| Crystal | Space group | Theory | Remark | Total spin moment per formula unit [μB] |
|---|---|---|---|---|
| Ca3ZnO | I4/mcm | DFT-r2SCAN | - | 0.00 |
| Rh2OS2 | R-3m, no. 166 | r²SCAN+rVV10 | - | 0.00 |
| ZrScSb | I4/mmm, no. 139 | DFT-r2SCAN | - | 0.00 |
| Sn2Fe2Ag4Se7S | Pm, no. 6 | DFT-HSE06 | - | 0.00 |
| Ta2N3 | P-4m2 | DFT-PBE | - | 0.00 |
| UAlSr2S6 | P21/c, no. 14 | DFT-r2SCAN | - | 0.00 |
| MnCd3O4 | Pmmm | DFT (LDA) | not the ground state | 4.90 |
| Rh9CrV2 | P4/mmm, no. 123 | DFT-HSE06 | - | 3.22 |
| TaCs3S4 | Cmc21, no. 36 | DFT-PBE | - | 0.00 |
| Ti3ZrCa4Si4O20 | P-1, no. 2 | PBE0 | - | 0.00 |
| HfGeSi | Cmcm, no. 63 | r²SCAN+rVV10 | - | 0.00 |
| Ga6Fe5Mn | Immm, no. 71 | DFT-r2SCAN | not the ground state | 15.93 |
| Ni2Fe4Pd | P-1, no. 2 | BEEF-vdW | another spin order may be lower | 12.43 |
| Sr8Ti5Tc3O24 | Pmmm | r²SCAN+U | - | 0.00 |
| La3BaO4Cl4 | P4mm, no. 99 | DFT-PBE | - | 1.00 |
| IrFeMoGe | R3m, no. 160 | DFT-r2SCAN | - | 0.00 |
| Mn2ScBa5O10 | I4/mmm, no. 139 | DFT-r2SCAN | another spin order may be lower | 7.00 |
| Ga5Ir6Mn | Cmmm, no. 65 | DFT-r2SCAN | - | 4.74 |
| Sr4OF6 | P42/nmc, no. 137 | DFT-r2SCAN | - | 0.00 |
| RhCo3Ni2Pt6 | I4/mmm | DFT (LDA) | another spin order may be lower | 8.23 |
| EuPd3B | Pm-3m | DFT-r2SCAN | - | 0.00 |
| MnGe(BO3)2 | R-3 | r²SCAN+U | - | 0.00 |
| Mg3LaN3 | P2/c, no. 13 | DFT-r2SCAN | - | 0.00 |
| Be2TeSe | I-42d, no. 122 | DFT-r2SCAN | - | 0.00 |
| VCuTl2Cl6 | P-3m1, no. 164 | r²SCAN+U+rVV10 | the magnetic order is undecided | 2.0 |
| MnHgPI | P3m1 | DFT-PBE | another spin order may be lower | 3.00 |
| Na2YTl | Fm-3m | DFT-r2SCAN | - | 0.00 |
| Ca3SiI2 | P-3m1, no. 164 | r²SCAN+rVV10 | - | 0.2 |
| inverse spinel TiFe2O4 | Imma, no. 74 | optB86b-vdW | - | 0.18 |
| TaLuSr2O6 | C2/m, no. 12 | DFT-r2SCAN | - | 0.00 |
| NbRuBa2O6 | Fm-3m, no. 225 | DFT-r2SCAN | - | 1.0 |
| Co2FeGe3 | Cmmm, no. 65 | DFT-r2SCAN | - | 0.00 |